We ran PET-OMAD-S (machine-learned potential) on WAlN2 (P3m1) and found that its unit cell volume is 44.10 Å³ and its number of atoms in the cell is 4.
When Ga2AlAs3 (Imm2) is calculated with GGA-PBE, the unit cell volume (12 atoms) is 284.4 Å³ and the volume per atom is 23.70 Å³.
We ran DFT-LDA on magnesium nitride (P63/mmc) and found that its unit cell volume (10 atoms) is 121.6 Å³ and its volume per atom is 12.16 Å³.
When C6H6B2F2O4 (P-1) is calculated with rVV10, the unit cell volume is 183.3 Å³ and the number of formula units Z is 1.
We ran r²SCAN on CaNa2Ge6O14 (C2) and found that its unit cell volume is 560.7 Å³, its number of atoms in the cell is 46 and its volume per atom is 12.19 Å³.
We ran r²SCAN on Zn2Cd2STe3 (Pmm2) and found that its unit cell volume is 233.7 Å³ and its number of formula units Z is 1.
We ran GGA-PBEsol on WHf (Pm-3m) and found that its unit cell volume is 35.75 Å³ and its number of atoms in the cell is 2.
We ran GGA-PBEsol on Ga3AlN2AsP (Cm) and found that its unit cell volume (16 atoms) is 253.1 Å³ and its volume per atom is 15.82 Å³.
When Cu4BiLi2O8 (I4/mmm) is calculated with r²SCAN, the unit cell volume (30 atoms) is 385.5 Å³.
When Ru5Ti4Mg (P4/mmm) is calculated with r²SCAN, the unit cell volume (10 atoms) is 145.5 Å³.
We ran PBE+D3 on 1T-tin diselenide and found that its unit cell volume (3 atoms) is 79.70 Å³.
We ran GGA-PBEsol on ZnMgPb2Se4 (Pm) and found that its unit cell volume is 238.4 Å³ and its number of atoms in the cell is 8.
When Ti4NbFe (C2/m) is calculated with r²SCAN, the unit cell volume (12 atoms) is 190.2 Å³.
When CoFe2Mn (Pmmm) is calculated with GGA-PBE, the unit cell volume (4 atoms) is 45.51 Å³.
We ran SevenNet-l3i5 (machine-learned potential) on Sn3MgO4 (Cm) and found that its unit cell volume (16 atoms) is 290.5 Å³.
We ran r²SCAN on AlAg2BO4 (Pc) and found that its unit cell volume is 175.0 Å³, its number of formula units Z is 2 and its volume per atom is 10.94 Å³.
When MoBaO2S (P4/mmm) is calculated with MACE-MPA-0 (machine-learned potential), the unit cell volume is 89.76 Å³ and the number of atoms in the cell is 5.
When MoWZrTa (P4mm) is calculated with PET-OMat-S (machine-learned potential), the unit cell volume is 71.31 Å³ and the number of atoms in the cell is 4.
When NbTi3 (Cmcm) is calculated with r²SCAN, the unit cell volume (Z = 4) is 278.6 Å³.
We ran MACE-MPA-0 (machine-learned potential) on In4GeO3 (I4/mmm) and found that its unit cell volume is 274.8 Å³, its number of atoms in the cell is 16 and its volume per atom is 17.17 Å³.
We ran BEEF-vdW on Mg2GeSiAs4 (I-42m) and found that its unit cell volume is 401.1 Å³, its number of formula units Z is 2 and its volume per atom is 25.07 Å³.
When PbMgSeTe (Pmm2) is calculated with PET-MAD-S 1.6 (machine-learned potential), the unit cell volume (4 atoms) is 124.0 Å³.
When SrHfSn2O6 (F-43m) is calculated with DFT-LDA, the unit cell volume is 527.3 Å³, the number of atoms in the cell is 40 and the volume per atom is 13.18 Å³.
When Ga3AlP2Sb2 (Pm) is calculated with PET-OMAD-S (machine-learned potential), the unit cell volume (8 atoms) is 191.7 Å³.
When LiAlS2 (I-42d) is calculated with vdW-DF3-opt1, the unit cell volume is 312.4 Å³ and the number of atoms in the cell is 16.
When ThTeF2 (P4/nmm) is calculated with r²SCAN+D4, the unit cell volume (Z = 2) is 182.2 Å³.
When CdMg2O3 (P-3m1) is calculated with r²SCAN+rVV10, the unit cell volume (Z = 1) is 62.52 Å³.
When GaSrBa (F-43m) is calculated with PET-MAD-S 1.6 (machine-learned potential), the unit cell volume (12 atoms) is 518.4 Å³.
We ran r²SCAN+rVV10 on Rh2BaSb2 (I4/mmm) and found that its unit cell volume is 244.9 Å³ and its number of formula units Z is 2.
When KNa2VO4 (I-42m) is calculated with PET-MAD-S 1.6 (machine-learned potential), the unit cell volume is 238.0 Å³ and the number of formula units Z is 2.
When Ga2Zn4Ti3 (C2/m) is calculated with r²SCAN, the unit cell volume (Z = 2) is 269.8 Å³.
When Cd2Cu2Ba2O5 (C2/m) is calculated with GGA-PBEsol, the unit cell volume (22 atoms) is 327.6 Å³.